DFT results

Tl<sub>2</sub>NiNaF<sub>6</sub> (space group I4/mmm) (lattice parameters set to NaPdTl<sub>2</sub>F<sub>6</sub> values) was studied in PBEsol+DMFT, where its largest screened d-shell local moment in the paramagnetic phase equals 1.831 μ_B and its largest instantaneous d-electron local moment equals 1.872 μ_B.
NiFe<sub>2</sub>Mn (space group I4/mmm) (biaxial ε<sub>∥</sub> = +1%, (001) plane) was studied in MEAM (force field), where its lowest zone-centre optic mode frequency (negative when imaginary) equals 170.4 cm^-1.